Crystal, Symmetry, Method, Result
CsAu2PSe4, "I222, No. 23", r2SCAN+rVV10, energy separation ΔE to the next valence band 0.30 eV
ZrAuIn, "P63mc, No. 186", PBEsol, softest optical mode frequency at q = 0 (negative if unstable) 67.54 cm⁻¹
Y2MnC4, "P-1, No. 2", r2SCAN, V/N 13.3 Å3/atom
SrEuIr4Ge4, "Cmmm, No. 65", MACE-MPA-0 (machine-learned potential), softest optical mode frequency at q = 0 (negative if unstable) 45.04 cm⁻¹
Cu4Bi2O, P1, r2SCAN+rVV10, formation energy per atom -0.23 eV/atom
Sr3CdPtO6, "R-3c, No. 167", r2SCAN, in-plane (ab) hole effective mass 3.4 m₀; hole effective mass along the c axis 1.2 m₀
NaYMnWO6, "P21, No. 4", r2SCAN+U, size of the spin moment per manganese atom with spin-orbit interaction included 4.16 Bohr magnetons
MgTiNi2, "Fm-3m, No. 225", EAM (force field), "longitudinal sound speed in the polycrystalline material 5.887 km/s; speed of sound (shear waves, polycrystal) 2.550 km/s; Debye temperature from elastic wave velocities 343.1 K"